Compound & Method & Interfacial energy γ [J/m^2] \\
\hline
Re on top of F-terminated diamond (110) & r2SCAN & -1.77 \\
Rh2Si on β-Ga2O3(100) & r2SCAN & 1.88 \\
SrSi on Si(001), with segregated Li & r2SCAN & 0.35 \\
ZrZn on top of InGaP$_2$ (001) & r2SCAN & -0.52 \\
WIr on top of diamond (001) & r2SCAN & 3.67 \\
Nb on top of BeTe (110) & r2SCAN & 0.349 \\
TiAl$_2$ on top of GaN (0001) & r2SCAN & -0.60 \\
Rh$_2$Si on top of Si (001), with interfacial Hf & r2SCAN & 0.04 \\